PBEsol+D3(BJ) predicts that GaAl3As2Sb2 (space group P3m1) has a unit-cell volume of 204.8 Å³ and a number of formula units Z of 1. PBE predicts that In2S3 (space group R-3c) has a unit-cell volume (hexagonal axes) of 684.0 Å³ and a number of formula units Z of 6. r2SCAN predicts that chalcopyrite cadmium silicon phosphide has a unit-cell volume (16 atoms) of 339.9 Å³. r2SCAN+rVV10 gives Ag3I2F (space group Cmcm) a unit-cell volume (Z = 4) of 614.9 Å³. r2SCAN gives HfTaN2 (space group P-6m2) a unit-cell volume of 44.12 Å³, a number of formula units Z of 1 and a volume per atom of 11.03 Å³. PET-OMat-S (machine-learned potential) predicts that gray selenium has a unit-cell volume (3 atoms) of 89.54 Å³ and a volume per atom of 29.85 Å³. SevenNet-l3i5 (machine-learned potential) gives W4ReMo3Sn4 (space group Amm2) a unit-cell volume (Z = 2) of 462.0 Å³. r2SCAN gives CaCuSe2 (space group P4/mmm) a unit-cell volume (4 atoms) of 91.89 Å³. PBE predicts that Mg2MnH7 (space group Cmcm) has a unit-cell volume of 293.6 Å³ and a number of formula units Z of 4. r2SCAN+rVV10 gives chalcopyrite CuGaSe2 (space group I-42d) a unit-cell volume of 344.3 Å³ and a number of atoms in the cell of 16. PBE predicts that InGaBi2 (space group P4/mmm) has a unit-cell volume (4 atoms) of 112.7 Å³ and a volume per atom of 28.19 Å³. MACE-MPA-0 (machine-learned potential) gives TlPdF3 (space group Pm-3m) a unit-cell volume (Z = 1) of 82.06 Å³. r2SCAN+U gives Cu4Ti3O8 (space group R-3m) a unit-cell volume (hexagonal axes) of 533.2 Å³ and a number of atoms in the cell of 45. rVV10 predicts that SnGe3I8 (space group R-3m) has a unit-cell volume (hexagonal axes) of 1361 Å³, a number of atoms in the cell of 36 and a volume per atom of 37.80 Å³. MACE-MPA-0 (machine-learned potential) gives BaMnS3 (space group P6_3/mmc) a unit-cell volume (Z = 2) of 220.7 Å³. r2SCAN predicts that Cs2Ti5O10 (space group Cmcm) has a unit-cell volume of 1099 Å³, a number of atoms in the cell of 68 and a volume per atom of 16.16 Å³.